{"formula": "Ba5Cu", "sg": "Cm, no. 8", "xc": "r2SCAN meta-GGA", "per-atom electron population of the occupied Ba(5p) states": 6.0, "barium 5p band centre (filled states only, Fermi level at zero) [eV]": -14.64, "per-atom electron population of the occupied Cu(3d) states": 9.9, "copper 3d band centre (filled states only, Fermi level at zero) [eV]": -2.80}
{"formula": "Mn3Co2RhAs3", "sg": "Amm2", "xc": "r2SCAN meta-GGA", "E_f [eV/atom]": -0.4}
{"formula": "TaSb2(10-1) on ZrIr3(111)", "xc": "r²SCAN+rVV10", "ideal work of separation [J/m²]": 2.54, "shortest distance across the interface [angstrom]": 2.53, "ΔΦ (TaSb2 relative to ZrIr3) [eV]": 0.0825}
{"formula": "RbK2LaCl6", "sg": "R3, no. 146", "xc": "r²SCAN+rVV10 shifted to the HSE06 gap", "ordinary refractive index at 589 nm": 1.58, "refractive index along the c axis at 589 nm": 1.57}
{"formula": "La2Se3", "sg": "P2_1/m, no. 11", "xc": "r²SCAN+rVV10", "largest phonon frequency in the Brillouin zone [cm⁻¹]": 239, "highest LO phonon frequency at Γ [cm⁻¹]": 239, "phonon band centre [cm⁻¹]": 120, "Debye characteristic temperature from the first moment of the phonon spectrum [K]": 230, "largest frequency gap in the phonon band structure [cm⁻¹]": 0, "vibrational energy at 0 K [meV/atom]": 22.3, "lab value": "La2Se3 (Th3P4 type, I-43d): Debye temperature = 240 K (calorimetric, from lattice specific heat at 70 K)"}
{"formula": "Mg2Hg4Se3Te3", "sg": "P1, no. 1", "case": "neutral Mg vacancy defect (next to 3 Se and 1 Te), 36-atom host supercell, chemical potentials taken from the elemental phases", "xc": "WC", "remark": "doubtful: it includes the strain energy of another functional's geometry", "E_form [eV]": 4.3}
{"formula": "KSrZnF6", "sg": "Imma, no. 74", "xc": "r2SCAN meta-GGA", "distance to the convex hull [meV/atom]": 40, "E_coh [eV/atom]": 4.00, "density [g/cm3]": 3.57}
{"formula": "Na2ZnSbH", "sg": "P21/m", "xc": "r2SCAN meta-GGA", "electron effective mass mn* (density of states) [m_0]": 1.6, "NC (300 K) [cm⁻³]": 5e+19, "energy offset of the second conduction band from the first [eV]": 0.00, "hole effective mass mh* [m_0]": 0.75, "density of states effective mass of holes [m_0]": 2.9, "hole effective density of states (Nv) at 300 K [cm⁻³]": 1.3e+20}
{"formula": "CoSbS", "sg": "P2_13, no. 198", "case": "Ag interstitial", "xc": "the study of a defect (r²SCAN, against HSE06's band edges)", "defect formation energy (DFE) with EF at the center of the band gap, under defect-favoring growth conditions [eV]": 4.72, "formation energy of the interstitial with the Fermi level at midgap, referenced to the pure element [eV]": 4.72}
{"formula": "NiSi2", "sg": "Cmce, no. 64", "xc": "r2SCAN meta-GGA", "bulk modulus B [GPa]": 165}
{"formula": "SmAgTe2", "sg": "R-3m, no. 166", "xc": "PBEsol+SOC", "total magnetic moment per atom [μ_B/atom]": 1.3}
{"formula": "Co2Si", "sg": "Pnma", "xc": "r2SCAN meta-GGA", "imaginary relative permittivity (2nk) at 633 nm": 24}